With r²SCAN+rVV10, we obtain for Be2PoTe in I-42d a volume of the conventional unit cell of 378.1 Å³ and a number of formula units Z of 4.